At the r²SCAN level, Ca5Ag5Zn2 (space group C2/m) shows a real part of the dielectric constant at a wavelength of 633 nm of -12 and an imaginary dielectric function ε2(633 nm) of 9.4.
At the r²SCAN level, Ni7SbAs2 (space group I4/mmm) shows a real part of the dielectric constant at a wavelength of 633 nm of -5.1 and an imaginary dielectric function ε2(633 nm) of 16.
At the r2SCAN+rVV10 level, TaTe2 (space group C2/m) shows a real part of the dielectric constant at a wavelength of 633 nm of 9.9 and an imaginary dielectric function ε2(633 nm) of 10.
At the r²SCAN level, Ga3Pt2Rh3 (space group Immm) shows a real part of the dielectric constant at a wavelength of 633 nm of -5.1 and an imaginary dielectric function ε2(633 nm) of 21.
According to r2SCAN+rVV10, La5SrAs6 (space group C2/m) has a real part of the dielectric constant at a wavelength of 633 nm of 5.7 and an imaginary dielectric function ε2(633 nm) of 6.6.
According to r²SCAN, CuMgCa (space group Cmcm) has a real part of the dielectric constant at a wavelength of 633 nm of -14 and an imaginary dielectric function ε2(633 nm) of 9.3.
According to r²SCAN, AlZr2 (space group I4/mcm) has a real part of the dielectric constant at a wavelength of 633 nm of 3.2 and an imaginary dielectric function ε2(633 nm) of 19.
According to r²SCAN, ScNi2RuB (space group P4/mmm) has a real part of the dielectric constant at a wavelength of 633 nm of 4.7 and an imaginary dielectric function ε2(633 nm) of 33.
According to r²SCAN, Pd8PtTe2 (space group C2/m) has a real part of the dielectric constant at a wavelength of 633 nm of -8.5 and an imaginary dielectric function ε2(633 nm) of 21.
At the r²SCAN level, Al3PtSc3Ge2 (space group P-62m) shows a real part of the dielectric constant at a wavelength of 633 nm of 11 and an imaginary dielectric function ε2(633 nm) of 21.
According to r²SCAN, AgPt2Ca2 (space group C2/c) has a real part of the dielectric constant at a wavelength of 633 nm of 2.0 and an imaginary dielectric function ε2(633 nm) of 13.
According to r²SCAN, Sc6Ga2C (space group Fm-3m) has a real part of the dielectric constant at a wavelength of 633 nm of -2.1 and an imaginary dielectric function ε2(633 nm) of 20.
According to r²SCAN, GaIr2Sc6 (space group Immm) has a real part of the dielectric constant at a wavelength of 633 nm of -1.3 and an imaginary dielectric function ε2(633 nm) of 18.
According to r²SCAN, Os2Ca2Ge2C (space group C2/m) has a real part of the dielectric constant at a wavelength of 633 nm of 8.2 and an imaginary dielectric function ε2(633 nm) of 9.3.